DFT results

Al2Lu3F15 (#2); DFT-r2SCAN; volume of the unit cell (40 atoms): 579.6 Å³
SnSi4Ge5 (Imm2); GFN1-xTB (tight binding); cell volume V: 478.0 Å³; number of formula units Z: 2
GaSc5S4 (#87); DFT-r2SCAN; conventional cell volume (Z = 2): 367.6 Å³
RuFe (#123); DFT-PBE (remark: doubtful); volume of the unit cell: 24.31 Å³; number of formula units Z: 1; volume per atom: 12.15 Å³
Sr2Au (Cmc21); DFT-r2SCAN; unit cell volume (12 atoms): 449.5 Å³
AgAu (#59); DFT-PBE; unit cell volume: 71.14 Å³; number of formula units Z: 2
SnAg3Br2F6 (#12); DFT-r2SCAN; unit cell volume: 430.1 Å³; number of atoms in the cell: 24
AgIrCa2N (#123); DFT-r2SCAN; unit cell volume: 96.15 Å³; number of atoms in the cell: 5
AgI (silver monoiodide) (#164); r2SCAN+rVV10; volume of the unit cell (Z = 2): 127.5 Å³
AuSi4Sb2 (#12); PET-OMat-S (machine-learned potential); unit cell volume (Z = 2): 309.2 Å³; volume per atom: 22.08 Å³
Y3ScGe4 (Cm); r2SCAN+SOC; unit cell volume: 349.9 Å³; number of formula units Z: 2; volume per atom: 21.87 Å³
Nb5Ga3 (I4/mcm); PBE+D3; unit cell volume (Z = 4): 525.8 Å³
BaAuSiGe2 (I4mm); DFT (LDA); conventional cell volume (Z = 2): 207.8 Å³
Ga2InAgLa (#5); SevenNet-0 (machine-learned potential); cell volume: 229.2 Å³; number of atoms in the cell: 10
InYSe2S (#8); rev-vdW-DF2; volume of the conventional unit cell: 551.2 Å³; number of atoms in the cell: 20; volume per atom: 27.56 Å³
CaPbBa2Se3S (#1); PET-MAD-S 1.6 (machine-learned potential); cell volume (Z = 2): 498.2 Å³
HfCa2GeO6 (#14); DFT-r2SCAN; volume of the unit cell: 230.4 Å³; number of atoms in the cell: 20
TaBiCs4Cl12 (#166); DFT-PBE; unit-cell volume (hexagonal axes): 2019 Å³; number of formula units Z: 3; volume per atom: 37.39 Å³
Ge3TeSe2 (#62); r2SCAN+rVV10; volume of the conventional unit cell (24 atoms): 608.9 Å³; volume per atom: 25.37 Å³
Ag2Cu2AlInGa2Se4Te4 (C2); DFT-PBEsol; unit cell volume: 839.2 Å³; number of atoms in the cell: 32
hexagonal tungsten silicide (#180); DFT-PBE; conventional cell volume (9 atoms): 122.9 Å³
NiYbPF (#129); DFT-r2SCAN; unit cell volume (8 atoms): 113.7 Å³
PtPdNi2Ge4 (Pm); DFT-PBEsol; unit cell volume: 116.4 Å³; number of atoms in the cell: 8
Ce2LiHO3 (#71); DFT-r2SCAN; cell volume V (Z = 2): 166.6 Å³